Computed values

With r²SCAN, we obtain for AlGaGe₂Sr₃ [Imm2] a volume of the conventional unit cell of 389.9 Å³ and a number of atoms in the cell of 14.